Simulation summary

Q: What does r2SCAN+rVV10 give for C14H32N2O8P2 (P-1)?
A: The hull distance is 304 meV atom⁻¹, the crystal binding energy relative to isolated atoms is 4.17 eV/atom and the ρ is 1.38 g/cm^3.

Task: estimate the HSEsol result for IrB (P63/mmc).
Answer: lowest optical phonon frequency at Γ (imaginary shown as negative) 166.8 cm⁻¹

Q: What does r2SCAN + spin-orbit coupling give for Sb₂SeS₂ (R-3m, #166) (remark: The undoped crystal's own electrons and holes change the coefficient by 10 μV/K or more up to 10¹⁸ per cm³ at 600 K and up to 10¹⁹ at 900 K, and the second set's often at heavier doping and lower temperature too. Those values, of which some even have their sign reversed, hang on the gap, and on giving electrons and holes the same relaxation time. r2SCAN usually makes a gap too narrow. HSE06 gives these bands a gap of 0.76 eV)?
A: The Seebeck coefficient S (undoped, DOS scattering, 300 K) is -897 μV/K, the Seebeck coefficient S (undoped, DOS scattering, 600 K) is -464 μV/K and the Seebeck coefficient S (undoped, DOS scattering, 900 K) is -312 μV/K.

Task: estimate the r2SCAN+rVV10 with HSE06 band edges result for P-6m2 InSe(0001) on P-3m1 CaZn2P2(0001).
Answer: valence-band offset (InSe minus CaZn₂P₂) -1.33 eV and conduction-band offset (InSe minus CaZn₂P₂) -1.72 eV

Task: estimate the MS2 result for Sn₈RuMn₃ (P422, #89).
Answer: magnetization M 0.8 μB per atom

Q: What does r2SCAN give for Mg₄B₂S₆O₂₅ (P-3, #147)?
A: The magnitude of e²qQ/h at the S site is 4.13 MHz and the maximum sulfur nuclear quadrupole resonance (NQR) frequency is 2.16 MHz.

Q: What does r2SCAN give for InZr4S8 (F-43m) (remark: metallic, and in good metals electrons carry most of the heat)?
A: The bulk modulus divided by modulus of rigidity is 2.19, the speed of sound (longitudinal) is 4.47 km s⁻¹, the vt is 2.38 km s⁻¹, the Debye velocity is 2.66 km s⁻¹, the Debye temperature TD is 278 K and the minimum lattice thermal conductivity κ_min is 0.63 W m⁻¹ K⁻¹.

Task: estimate the r2SCAN+U+rVV10 result for Rb2CuMnBr6 (I4/mmm).
Answer: average Bader volume per Rb atom 28.3 Å³, average Bader volume per Cu atom 11.9 Å³, average Bader volume per Mn atom 11.7 Å³ and average Bader volume per Br atom 34.5 Å³

Task: estimate the r2SCAN result for Sn₂IrLa₄ (C2/m, #12).
Answer: average net Bader charge per La atom 1.28 e, average net Bader charge per Ir atom -2.13 e and average net Bader charge per Sn atom -1.49 e

Task: estimate the r2SCAN result for Mo₂N (P6₃/mmc, #194).
Answer: ρ 9.51 g/cm^3, E_compound − E_competing phases 42 meV atom⁻¹, crystal binding energy relative to isolated atoms 5.67 eV/atom and DOS at the Fermi level 0.81 per eV per atom
Measurements on Mo2N (phase not stated) find a density of 9.46 g/cm³.

Task: estimate the r2SCAN+rVV10 result for ZrCuKS₃ (Cmcm, #63).
Answer: ρ 3.80 g/cm^3, E_compound − E_competing phases -72 meV atom⁻¹ and crystal binding energy relative to isolated atoms 4.88 eV/atom

Task: estimate the HSEsol result for Pt₈Rh (I4/mmm, #139) (under uniaxial strain of +1.5% in the [001] direction, other dimensions fixed).
Answer: near-Fermi-level density of states (DOS, window half-width ≈ 0.2 eV) 1.477 states/eV per atom